MACE-MPA-0 (machine-learned potential) run on tetragonal CrNi4 intermetallic in No. 87 finished: volume of the unit cell = 110.8 Å³, number of atoms in the cell = 10
GGA-PBEsol run on orthorhombic B1 O2 Se1 Y1 in No. 36 finished: volume of the unit cell (Z = 4) = 382.0 Å³, volume per atom = 19.10 Å³
PET-OMat-S (machine-learned potential) run on cubic VMn2Ga intermetallic in No. 225 finished: volume of the unit cell (Z = 4) = 198.1 Å³, volume per atom = 12.38 Å³
r²SCAN+rVV10 run on cubic lead selenide PbSe2 in No. 205 finished: volume of the unit cell = 369.9 Å³, number of formula units Z = 4, volume per atom = 30.83 Å³
PET-MAD-S 1.6 (machine-learned potential) run on monoclinic indium gallium antimonide In4GaSb5 in No. 8 finished: volume of the unit cell = 673.9 Å³, number of formula units Z = 2
rev-vdW-DF2 run on As3P in R-3m finished: volume of the unit cell (hexagonal axes) = 500.8 Å³, number of atoms in the cell = 24, volume per atom = 20.87 Å³
r²SCAN run on NaLiTlF5 in C2/c finished: volume of the unit cell = 459.2 Å³, number of atoms in the cell = 32
GGA-PBEsol run on hexagonal Al3 Co1 Ir1 Ni1 Zr3 in No. 174 finished: volume of the unit cell = 143.6 Å³, number of atoms in the cell = 9
GGA-PBEsol run on sphalerite ZnSe finished: volume of the unit cell = 179.2 Å³, number of atoms in the cell = 8
r²SCAN run on tetragonal yttrium platinum aluminum phosphide YPt2AlP in No. 129 finished: volume of the unit cell (Z = 2) = 178.5 Å³, volume per atom = 17.85 Å³
r²SCAN run on orthorhombic YCuSn2 intermetallic in No. 63 finished: volume of the unit cell (16 atoms) = 364.5 Å³
r²SCAN run on AgAlTeSe in I212121 finished: volume of the unit cell (Z = 4) = 441.6 Å³, volume per atom = 27.60 Å³
GGA-PBEsol run on monoclinic C1 O2 Sc3 in No. 15 finished: volume of the unit cell (Z = 4) = 271.2 Å³
rVV10 run on monoclinic CH3I in No. 14 finished: volume of the unit cell = 314.1 Å³, number of formula units Z = 4
HSE run on hexagonal barium strontium tantalum oxide Ba3SrTa2O9 in No. 194 finished: volume of the unit cell (Z = 2) = 498.9 Å³
r²SCAN run on rhombohedral chromium vanadium selenide Cr2V3Se6 in No. 148 finished: volume of the unit cell (hexagonal axes) = 627.7 Å³, number of atoms in the cell = 33
r²SCAN run on monoclinic As1 Ga5 N2 P1 Sb1 in No. 8 finished: volume of the unit cell (Z = 2) = 359.8 Å³
PET-OMat-S (machine-learned potential) run on CsRb2WO3F3 in R3 finished: volume of the unit cell (hexagonal axes, Z = 3) = 622.8 Å³
SCAN run on hexagonal titanium tin telluride Ti6SnTe2 in No. 189 finished: volume of the unit cell = 168.4 Å³, number of atoms in the cell = 9
r²SCAN run on orthorhombic SrAgZn2Sn intermetallic in No. 44 finished: volume of the unit cell (Z = 2) = 226.1 Å³
revPBE run on PtMg2 in Fm-3m finished: volume of the unit cell (12 atoms) = 253.2 Å³
r²SCAN run on hexagonal dysprosium aluminum oxide DyAlO3 in No. 194 finished: volume of the unit cell (10 atoms) = 117.5 Å³, volume per atom = 11.75 Å³
AM05 run on cubic TiPdNiGa intermetallic in No. 216 finished: volume of the unit cell = 216.2 Å³, number of formula units Z = 4, volume per atom = 13.51 Å³
r²SCAN run on rhombohedral N1 P3 S3 Y8 in No. 166 finished: volume of the unit cell (hexagonal axes, 45 atoms) = 1008 Å³
r²SCAN+rVV10 run on trigonal cesium lead tin oxide Cs2Pb2Sn2O7 in No. 164 finished: volume of the unit cell = 288.9 Å³, number of atoms in the cell = 13
GGA-PBEsol run on orthorhombic strontium calcium bismuth oxide Sr2Ca2Bi2O in No. 44 finished: volume of the unit cell = 399.9 Å³, number of atoms in the cell = 14
SevenNet-l3i5 (machine-learned potential) run on tetragonal scandium ruthenium aluminum oxide Sc2RuAlO6 in No. 123 finished: volume of the unit cell = 106.2 Å³, number of atoms in the cell = 10, volume per atom = 10.62 Å³
r²SCAN run on cubic CsSnCl3 in Pm-3m finished: volume of the unit cell = 172.4 Å³, number of atoms in the cell = 5, volume per atom = 34.48 Å³
PBE+D3 run on rhombohedral Ba1 Ca1 F2 I2 in No. 160 finished: volume of the unit cell (hexagonal axes, 18 atoms) = 519.7 Å³
DFT-LDA run on cubic magnesium hafnium nitride MgHf3N4 in No. 221 finished: volume of the unit cell (Z = 1) = 86.82 Å³
PET-OMat-S (machine-learned potential) run on tetragonal V4WRu intermetallic in No. 123 finished: volume of the unit cell (Z = 1) = 83.06 Å³
r²SCAN run on CrAs2 in P63/mmc finished: volume of the unit cell (Z = 2) = 103.2 Å³, volume per atom = 17.19 Å³